BaCu8As4 (space group I4/m, tetragonal)
functional: r²SCAN+rVV10
density: 7.45 g/cm³
energy above competing phases: -17 meV/atom
cohesive energy: 3.93 eV/atom
states at Fermi level: 0.30 per eV per atom

W2MoTe2Se4 (space group Amm2)
functional: r²SCAN+D4
volume: 25.0 Å³/atom

InGaAl2Sb4 (space group Pmm2), at 3 GPa
functional: DFT (PBEsol)
lowest optical phonon at the zone centre (negative if imaginary): 34.12 cm⁻¹

NiBiSe (space group P213)
functional: DFT (PBEsol)
volume: 19.4 Å³/atom

MnThBr6 (space group R3, rhombohedral)
functional: r²SCAN+U+rVV10
density: 4.81 g/cm³
energy above competing phases: 43 meV/atom

SrCo5Ga6 (space group P6/mmm), double counting: fixed, kelvin: 600
functional: PBEsol+DMFT at 600 K with a fixed double counting, paramagnetic
paramagnet's gap by DMFT: 0.0 eV
mass enhancement by DMFT: 1.9
electronic heat capacity coefficient γ by DMFT, per formula unit: 87.9 mJ/(mol K²)
paramagnet's largest lasting local moment along one axis by DMFT: 0.8 μB
largest instantaneous local moment along one axis by DMFT: 1.60 μB

NaLiMoO4 (space group I212121, orthorhombic), treated as non-magnetic
functional: r2SCAN meta-GGA
volume: 13.0 Å³/atom

Na4P2S7 (space group Fmm2, orthorhombic)
functional: r²SCAN+rVV10
density: 2.18 g/cm³
energy above competing phases: 12 meV/atom
cohesive energy: 3.47 eV/atom

CaIrInH6 (space group F-43m, cubic)
functional: HSE06 hybrid DFT
calculated band gap: 1.07 eV

NaNCO (space group R3m), at 5 GPa
functional: DFT-LDA
hole mass (harmonic mean over directions): 1.855 m_e

CsCl-type MgRh (space group Pm-3m)
functional: DFT (PBE)
remark: doubtful
density of states within about 0.2 eV of the Fermi level: 0.636 states/eV per atom

D022-TiGa3
functional: PET-OMat-S (machine-learned potential)
lowest optical phonon at the zone centre (negative if imaginary): 94.31 cm⁻¹